Calculated properties

Zr2Sn2GeC3 (Cmm2) / DFT (PBE) / volume of the unit cell (16 atoms): 309.7 Å³
BaMnPF (#129) / optPBE-vdW / volume of the unit cell: 152.4 Å³ / number of atoms in the cell: 8 / volume per atom: 19.05 Å³
distrontium cuprate (#71) / DFT (PBEsol) (remark: doubtful: it relaxed to a cell whose proportions differ from the given one's by over 8%) / volume of the unit cell: 171.3 Å³ / number of formula units Z: 2
Sc3In2N5 (C2/m) / r2SCAN meta-GGA / volume of the unit cell: 237.8 Å³ / number of formula units Z: 2